Simulation summary

Task: estimate the Stillinger-Weber (force field) result for ordered Cd0.75Zn0.25S in P3m1.
Answer: unit cell volume (8 atoms) 187.4 Å³ and volume per atom 23.43 Å³

Q: What does r2SCAN+rVV10 give for IrNiCu4 in P4/mmm?
A: The unit cell volume (6 atoms) is 70.20 Å³.

Task: estimate the PBE result for Ni3SiC in Cmcm.
Answer: unit cell volume 203.4 Å³ and number of formula units Z 4

Q: What does PBEsol give for Sr2CaFe3Si6 in C2/m?
A: The unit cell volume (Z = 2) is 426.3 Å³.

Q: What does r²SCAN give for BeV2O6 in P43212?
A: The unit cell volume is 534.2 Å³ and the number of formula units Z is 4.

Q: What does PET-MAD-S 1.6+D3(BJ) (machine-learned potential) give for Al2B4N5P in Amm2?
A: The unit cell volume (Z = 2) is 305.1 Å³.

Task: estimate the PBEsol result for Pb2HfSnO6 in Pmm2.
Answer: unit cell volume 138.7 Å³ and number of formula units Z 1

Task: estimate the r²SCAN result for Li3AgTe2 in I-42d.
Answer: unit cell volume (Z = 4) 561.1 Å³

Task: estimate the PBEsol result for ordered Zn0.5Cd0.5Ge0.5Si0.5O3 in R3.
Answer: unit cell volume (hexagonal axes, 30 atoms) 306.6 Å³

Q: What does r2SCAN+rVV10 give for YPaSe4 in P2/m?
A: The unit cell volume (6 atoms) is 180.9 Å³.

Task: estimate the HSE06+D3 result for C4H5N3O2 in P1.
Answer: unit cell volume 133.9 Å³ and number of atoms in the cell 14

Q: What does r2SCAN+rVV10 give for FrAtBr2 in R-3m?
A: The unit cell volume (hexagonal axes, 12 atoms) is 487.9 Å³ and the volume per atom is 40.66 Å³.

Task: estimate the WC result for ordered Ba0.5Sr0.25Ca0.25Te in P2/m.
Answer: unit cell volume (8 atoms) 301.9 Å³

Q: What does PBEsol give for Mo3Ni in Pm-3m?
A: The unit cell volume (4 atoms) is 56.16 Å³.

Q: What does PET-OMat-S (machine-learned potential) give for GePbC2 in P3m1?
A: The unit cell volume (16 atoms) is 258.0 Å³.

Q: What does OFR2 give for ordered Sn0.5Ge0.5As in I-42d?
A: The unit cell volume (16 atoms) is 390.7 Å³.

Task: estimate the r²SCAN result for HfTiO in P3m1.
Answer: unit cell volume (Z = 1) 41.28 Å³

Task: estimate the PBEsol result for Mg3SeTe2 in C2/m.
Answer: unit cell volume 573.3 Å³ and number of formula units Z 4

Q: What does PET-OMAD-S (machine-learned potential) give for hcp Cd in P63/mmc?
A: The unit cell volume (2 atoms) is 41.93 Å³.

Task: estimate the PBEsol result for antifluorite potassium selenide in Fm-3m.
Answer: unit cell volume 436.3 Å³ and number of formula units Z 4

Task: estimate the PET-MAD-S 1.6 (machine-learned potential) result for ordered Cd0.25Mg0.75Se0.25Te0.25S0.5 in Pmm2.
Answer: unit cell volume 213.2 Å³, number of atoms in the cell 8 and volume per atom 26.65 Å³

Task: estimate the HSE06 result for NaLiBa2B2S6 in P21/c.
Answer: unit cell volume 1172 Å³ and number of formula units Z 4

Q: What does r²SCAN give for Nb2V in I4/mmm?
A: The unit cell volume is 100.4 Å³ and the number of formula units Z is 2.

Q: What does r²SCAN give for Mn4Co3Pd in P4/mmm?
A: The unit cell volume (8 atoms) is 99.18 Å³.